DFT results

Within MACE-MPA-0 (machine-learned potential), Al5 Ru1 Ti2 (P4/mmm, #123) is found to have a volume of the conventional unit cell (8 atoms) of 122.9 Å³.
Within PET-MAD-S 1.6 (machine-learned potential), Ca1 P1 Pt3 (P4mm, #99) is found to have a cell volume V of 87.63 Å³, a number of formula units Z of 1 and a volume per atom of 17.53 Å³.